Crystal & Symmetry & Method & Result \\
\hline
K3Cu3Mn2O10 & Cm & r²SCAN+U & cell volume (36 atoms) 460.1 Å³ \\
NbAu$_5$Cd & Cm, no. 8 & DFT-r2SCAN & cell volume 248.8 Å³; number of formula units Z 2 \\